{"formula": "IrCo", "sg": "P-6m2, No. 187", "xc": "r²SCAN", "unit cell volume [Å³]": 25.76, "number of formula units Z": 1}